Calculated properties

As3 Rh4 Ti1 Y2 (P-4m2, tetragonal) / r2SCAN / volume of the conventional unit cell (Z = 1): 175.3 Å³ / volume per atom: 17.53 Å³
zircon-type LuPO4 (I41/amd, tetragonal) / PBEsol / volume of the conventional unit cell (Z = 4): 274.8 Å³
Co3 Ir2 Si10 (C2/m, monoclinic) / r2SCAN / volume of the conventional unit cell (30 atoms): 406.6 Å³
C2 Si1 Sn1 (Cm, monoclinic) / PBE / volume of the conventional unit cell: 316.9 Å³ / number of formula units Z: 6
Cl2 Fe2 O4 Sr3 (I4/mmm, tetragonal) / PBE / volume of the conventional unit cell (Z = 2): 362.1 Å³ / volume per atom: 16.46 Å³
Bi2 Cl1 Nd1 O4 (P4/mmm, tetragonal) / r2SCAN / volume of the conventional unit cell (8 atoms): 140.1 Å³ / volume per atom: 17.51 Å³
SnSi13 (R3m) / PBEsol / volume of the conventional unit cell (hexagonal axes): 878.4 Å³ / number of atoms in the cell: 42
ZnZrNi2 (P4/mmm) / SevenNet-l3i5 (machine-learned potential) / volume of the conventional unit cell (Z = 1): 57.71 Å³
Hf2SnO6 (Pbcn) / r²SCANh / volume of the conventional unit cell: 434.5 Å³ / number of atoms in the cell: 36
C4 Nb3 Ta3 (P3m1, trigonal) / r2SCAN / volume of the conventional unit cell: 133.5 Å³ / number of formula units Z: 1
Ti4C2SnPb (P2/m) / r2SCAN / volume of the conventional unit cell (8 atoms): 123.3 Å³
Au2 Ge1 Te3 (Imm2, orthorhombic) / PET-OMat-S (machine-learned potential) / volume of the conventional unit cell: 376.3 Å³ / number of formula units Z: 2
PbSnO2 (P4/nmm) / PBE+D3(BJ) / volume of the conventional unit cell: 151.3 Å³ / number of formula units Z: 2
Cr1 K2 O4 (Pnma, orthorhombic) / rev-vdW-DF2 / volume of the conventional unit cell (Z = 4): 464.0 Å³
C1 Cl1 O3 Tl3 (P63/mmc, hexagonal) / r²SCAN+rVV10 / volume of the conventional unit cell (Z = 2): 335.5 Å³
Ni1 Pd1 Pt2 Si4 (Pm, monoclinic) / PBEsol / volume of the conventional unit cell (Z = 1): 112.6 Å³
Po (P3221) / HSE06 / volume of the conventional unit cell (3 atoms): 114.6 Å³
Co1 Ni3 Si2 (Pmc21, orthorhombic) / LDA / volume of the conventional unit cell: 123.6 Å³ / number of atoms in the cell: 12
Ni4AuIn (C2/m) / vdW-DF-C09 / volume of the conventional unit cell (12 atoms): 157.7 Å³ / volume per atom: 13.14 Å³
KPb2Cl5 (P21/c) / PBE (remark: it relaxed far from the starting structure) / volume of the conventional unit cell (Z = 4): 937.9 Å³
Mg3Cd3S5Se (P3m1) / PET-OMAD-S (machine-learned potential) / volume of the conventional unit cell: 290.7 Å³ / number of atoms in the cell: 12 / volume per atom: 24.23 Å³
YbOs3PtSb12 (R-3) / r2SCAN / volume of the conventional unit cell (hexagonal axes): 1236 Å³ / number of atoms in the cell: 51 / volume per atom: 24.23 Å³
Ca3 P4 Si2 (P21/c, monoclinic) / r2SCAN / volume of the conventional unit cell (Z = 4): 787.0 Å³
Hf1 Mo1 N2 (P-6m2, hexagonal) / PBE / volume of the conventional unit cell: 50.98 Å³ / number of formula units Z: 1